First-principles data

formula	space group	functional	result
AgCr4InTe8	F-43m, no. 216	r²SCAN+rVV10	E_F-referenced center of mass of the occupied Cr 3d partial DOS -2.34 eV; number of 5s electrons per tellurium atom in filled states 1.8; E_F-referenced center of mass of the occupied Te 5s partial DOS -11.37 eV; number of 5p electrons per tellurium atom in filled states 4.5; E_F-referenced center of mass of the occupied Te 5p partial DOS -2.94 eV
GeLa4Se3	I4/mmm, no. 139	r²SCAN+rVV10	E_F-referenced center of mass of the occupied Ge 4p partial DOS -1.64 eV; number of 4p electrons per selenium atom in filled states 4.5; E_F-referenced center of mass of the occupied Se 4p partial DOS -4.24 eV
AsTe3Y4	I4/mmm, no. 139	r²SCAN+rVV10	E_F-referenced center of mass of the occupied Te 5s partial DOS -12.97 eV; number of 5p electrons per tellurium atom in filled states 4.5; E_F-referenced center of mass of the occupied Te 5p partial DOS -4.65 eV
Ge2La5Sb2	Cmce, no. 64	r²SCAN+rVV10	E_F-referenced center of mass of the occupied Ge 4p partial DOS -1.72 eV; number of 5s electrons per antimony atom in filled states 1.5; E_F-referenced center of mass of the occupied Sb 5s partial DOS -9.21 eV; number of 5p electrons per antimony atom in filled states 3.7; E_F-referenced center of mass of the occupied Sb 5p partial DOS -2.44 eV